Calculated properties

Formula; Space group; Method; Result
rhombohedral double perovskite Ba2BiO6Ta; -; HSE06; "electronic permittivity 4.82; refractive index 2.20; birefringence 0.020; reflectance below the gap 0.140; electronic polarisability 21.1 Å³ per formula unit"
orthorhombic Ba4S3Se; Cmmm, No. 65; HSE06; "electronic permittivity 4.40; refractive index 2.10; birefringence 0.001; reflectance below the gap 0.125; electronic polarisability 34.0 Å³ per formula unit"
orthorhombic CrGa2O8Sb; Cmmm, No. 65; r2SCAN+U and HSE06; "electronic permittivity 5.91; ionic permittivity 42.7; refractive index 2.43; birefringence 0.503; reflectance below the gap 0.174; electronic polarisability 18.1 Å³ per formula unit"
orthorhombic FGaSe; Pnnm, No. 58; HSE06; "electronic permittivity 4.46; refractive index 2.11; birefringence 0.452; reflectance below the gap 0.128; electronic polarisability 7.34 Å³ per formula unit"